{"compound": "Rb2VF2Cl4(110)", "space_group": "C2/m, No. 12", "system": "22.4-Å-thick slab", "method": "DFT (r2SCAN)", "surface formation energy [J/m²]": 0.1}
{"compound": "Sr2PtH4", "space_group": "I4/mmm, No. 139", "system": "(001) plane strained biaxially by +1%", "method": "hybrid DFT (HSE06)", "ε_⊥ (normal to the (001) plane) [%]": -0.526}
{"compound": "CuC10N3H9Cl2", "space_group": "C2", "method": "r2SCAN+rVV10", "Cu phonon band center [cm⁻¹]": 180, "C phonon band center [cm⁻¹]": 865, "N phonon band center [cm⁻¹]": 754, "H phonon band center [cm⁻¹]": 1675, "Cl phonon band center [cm⁻¹]": 147}
{"compound": "Ge3TeSe2", "space_group": "P3m1, No. 156", "system": "mobile holes (h⁺)", "method": "r2SCAN+SOC", "remark": "The undoped crystal's own electrons and holes change the coefficient by 10 μV/K or more up to 10¹⁸ per cm³ at 600 K and up to 10¹⁹ at 900 K, and the second set's often at heavier doping and lower temperature too. Those values, of which some even have their sign reversed, hang on the gap, and on giving electrons and holes the same relaxation time. r2SCAN usually makes a gap too narrow. HSE06 gives these bands a gap of 0.55 eV", "thermopower S with 1e+18 carriers/cm³ at 600 K [uV/K]": 189, "thermopower S with 1e+19 carriers/cm³ at 600 K [uV/K]": 364, "thermopower S with 1e+20 carriers/cm³ at 600 K [uV/K]": 193, "thermopower S with 1e+21 carriers/cm³ at 600 K [uV/K]": 78}
{"compound": "GdTeCl", "space_group": "P4/nmm, No. 129", "method": "hybrid DFT (HSE06)", "hole eff. mass (directional harmonic avg.) [m0]": 0.302, "maximum site-projected spin moment [Bohr magnetons]": 7.027}
{"compound": "Ga5PAs2Sb2", "space_group": "Imm2", "method": "DFT (r2SCAN)", "volume [Å3/atom]": 24}
{"compound": "RbFeVSe3", "space_group": "P21/m", "method": "DFT (r2SCAN)", "local magnetic moment on Fe [Bohr magnetons]": 3.27, "local magnetic moment on V [Bohr magnetons]": -1.79}
{"compound": "CsLaHgS3", "space_group": "Cmcm, No. 63", "method": "r2SCAN+rVV10", "calculated band gap [eV]": 2.3}
{"compound": "Ti1.5In0.5O3", "space_group": "R-3c, No. 167", "system": "random substitutional alloy", "method": "r2SCAN+U", "enthalpy of formation [eV atom⁻¹]": -2.8}
{"compound": "Rb3InP2", "space_group": "Ibam, No. 72", "method": "sX-LDA", "calculated band gap [eV]": 0.7}
{"compound": "ordered HgTa0.5Nb0.5HS2", "space_group": "P-6m2, No. 187", "method": "r2SCAN+rVV10", "bulk modulus B_0 [GPa]": 48}
{"compound": "Cs2Pa3PuO12", "space_group": "R-3m", "method": "DFT (r2SCAN)", "effective hole mass parallel to the ab plane [m0]": 2.4, "hole effective mass along [001] [m0]": 4.8}
{"compound": "Rb4PbBr6", "space_group": "R-3c", "method": "r2SCAN+rVV10 and r2SCAN", "vibrational frequency with the highest IR intensity [cm⁻¹]": 95, "integrated IR intensity (strongest peak) [km/mol]": 253, "total IR intensity [km/mol]": 778, "highest polar longitudinal optical phonon frequency [cm⁻¹]": 142}
{"compound": "Ca2Cu3(11-20)", "space_group": "P-3m1, No. 164", "system": "8.2-Å-thick slab", "method": "PET-MAD-S 1.6 (machine-learned potential)", "surface formation energy [J/m²]": 0.9}
{"compound": "MgPd3Cu2", "space_group": "P-3m1, No. 164", "system": "(10-10) plane strained biaxially by +4.5%", "method": "AM05", "remark": "doubtful: the k-mesh, or the interpolation on it, may be too coarse", "electronic DOS in a window of about ±0.2 eV centered on the Fermi energy [states/eV per atom]": 0.243}
{"compound": "Ca5MgCu2", "space_group": "Immm, No. 71", "method": "DFT (r2SCAN)", "enthalpy of formation [eV atom⁻¹]": 0.0}
{"compound": "MoNi6Ga", "space_group": "P4/mmm", "method": "DFT (r2SCAN)", "colour parameter L*": 85, "CIELAB a*": -1, "colour coordinate b*": 2, "C*_ab": 3}
{"compound": "SrCa6Sn3N2", "space_group": "Cmmm, No. 65", "method": "DFT (r2SCAN)", "bulk modulus B_0 [GPa]": 50}
{"compound": "Tm2In", "space_group": "P6_3/mmc, No. 194", "method": "DFT (PBEsol)", "net magnetic moment μ [μ_B/atom]": 0.9}
{"compound": "ScGeSe3", "space_group": "Cmc2_1, No. 36", "method": "HSE06+D3", "D_calc [g/cm³]": 5.20, "ΔE vs. competing phases [meV atom⁻¹]": 101}
{"compound": "InPSe2S2", "space_group": "P1, No. 1", "method": "r2SCAN+rVV10", "linear pressure coefficient of E_g [meV/GPa]": -81.3, "calculated bandgap volume deformation potential α_V [eV]": 1.98, "calculated rate of change of the minimum vertical gap with the natural logarithm of volume [eV]": 0.41, "hydrostatic bulk modulus [GPa]": 24.3}
{"compound": "Ga4SiO8", "space_group": "C2/m, No. 12", "system": "Al substitutional on Si, at the chemical potential limit most favorable to the defect", "method": "r2SCAN with HSE06 band edges", "remark": "further charges may be stable", "E_form at the VBM (q = +1) [eV]": 0.82, "E_form at the VBM (q = 0) [eV]": 0.62, "E_form at the VBM (q = -1) [eV]": 1.86}
{"compound": "ordered Ga0.5Al0.5N", "space_group": "I-42d, No. 122", "system": "N on the Ga site", "method": "r2SCAN with HSE06 band edges", "remark": "further charges may be stable", "(+/2+) CTL above the VBM [eV]": 0.99, "(+/2+) CTL below the CBM [eV]": 3.24, "(0/+) CTL above the VBM [eV]": 2.17, "(0/+) CTL below the CBM [eV]": 2.06, "(-/0) CTL above the VBM [eV]": 2.44, "(-/0) CTL below the CBM [eV]": 1.79}
{"compound": "Cd3O2Cl2", "space_group": "P2_1/c, No. 14", "method": "DFT (r2SCAN)", "static dielectric constant κ": 12}
{"compound": "Pt2PdSb", "space_group": "P4/mmm, No. 123", "method": "DFT (r2SCAN)", "colour parameter L*": 83, "CIELAB a*": -4, "colour coordinate b*": 2, "C*_ab": 5}
{"compound": "Mg5SeS4", "space_group": "I4/mmm", "system": "interstitial S", "method": "r2SCAN with HSE06 band edges", "zero-phonon line for electron capture in charge state +1 [eV]": 2.71, "relaxation energy for electron capture in charge state +1 [eV]": 0.33, "emission peak energy for radiative electron capture in charge state +1 [eV]": 2.38, "PL band width W(300 K) for electron capture by the +1 state [eV]": 0.37}
{"compound": "Ba5AlRh2O11", "space_group": "Pnma, No. 62", "method": "DFT (r2SCAN)", "volume [Å3/atom]": 16}
{"compound": "C8H12BClN4Se2Zn", "space_group": "P-1, No. 2", "method": "hybrid DFT (HSE06)", "calculated minimum direct band gap [eV]": 4.39, "bandgap calculated with spin–orbit coupling (SOC) [eV]": 4.26}
{"compound": "HgCd2S3", "space_group": "Cmc21", "system": "La on Hg's site", "method": "r2SCAN+rVV10 with HSE06 band edges", "(0/+) CTL above the VBM [eV]": 1.60, "(0/+) CTL below the CBM [eV]": 0.01}
{"compound": "ordered In0.2Ga0.8P", "space_group": "I-4m2, No. 119", "method": "GFN1-xTB (tight binding)", "lowest zone-centre optic mode frequency (negative when imaginary) [cm⁻¹]": 57.22}
{"compound": "scandium chromate", "space_group": "Fmm2, No. 42", "method": "r2SCAN+rVV10", "bulk modulus B_0 [GPa]": 33}
{"compound": "BiMoO4", "space_group": "Pnna", "method": "DFT (r2SCAN)", "D_calc [g/cm³]": 7.54, "ΔE vs. competing phases [meV atom⁻¹]": 54, "cohesive energy per atom [eV atom⁻¹]": 4.99}